Simulation summary

[MACE-MPA-0 (machine-learned potential)] Na3Li2SbO5 (Cm): unit cell volume = 276.3 Å³, number of formula units Z = 2